Computed values

Q: What does Meep, on r²SCAN with the gap of G₀W₀@r²SCAN give for cubic perovskite KTaO₃ (gap: G0W0, wavelength: 193, period: 100, width: 30, height: 150)?
A: The wire-grid polarizer extinction ratio at 193 nm is 35.7 dB and the pass-axis transmittance of the wire grid at 193 nm is 27 %.